Task: estimate the DFT-r2SCAN result for MgHg2Hf3Ti3Ag3 (Cmm2).
Answer: average volume per atom 19 A^3/atom

Q: What does DFT-r2SCAN give for orthorhombic HfNiGa₄ (Cmcm, no. 63)?
A: The average volume per atom is 16 A^3/atom.

Task: estimate the DFT-r2SCAN result for monoclinic Ti₂CuAu₂ (C2/m, no. 12).
Answer: average volume per atom 16 A^3/atom

Task: estimate the vdW-DF-cx result for monoclinic YSc₂In₃S₆ (C2/m, no. 12).
Answer: average volume per atom 23 A^3/atom

Q: What does DFT-r2SCAN give for Ga4NP2Sb (Pmm2)?
A: The average volume per atom is 20 A^3/atom.

Task: estimate the MACE-MPA-0 (machine-learned potential) result for tetragonal Zr₂PtCo₃Si₄ (P4̄m2, no. 115).
Answer: average volume per atom 14 A^3/atom

Task: estimate the MACE-MPA-0 (machine-learned potential) result for orthorhombic Nb₃Ru₆AlNi₂ (Immm, no. 71).
Answer: average volume per atom 15 A^3/atom

Task: estimate the OFR2 result for orthorhombic AuP (Imma, no. 74).
Answer: average volume per atom 21 A^3/atom